HSE06 hybrid DFT run on K2MgGeO4 (Pca21, no. 29) finished: calculated least direct gap = 5.49 eV
HSE06 hybrid DFT run on RbSO3F (Pnma, no. 62) finished: calculated least direct gap = 7.35 eV, calculated band gap with spin-orbit coupling = 7.35 eV